DFT results

Within DD-RSH-CAM, Cl(Se) in barium hexaselenodiphosphate(IV) [P2_1/c] (at (0.15, 0.2, 0.96) on a 4e lattice site) (remark: further charges may be stable) is found to have a transition level above valence band (+1/-1) of 1.79 eV and a transition level below conduction band (+1/-1) of 1.82 eV.

Within HSE, N on O's site in BaSi4O9 [P-6c2] (site 6k at 0.4 0.26 0.25) is found to have a transition level above valence band (+1/0) of 0.46 eV, a transition level below conduction band (+1/0) of 5.72 eV, a transition level above valence band (0/-1) of 1.99 eV and a transition level below conduction band (0/-1) of 4.19 eV.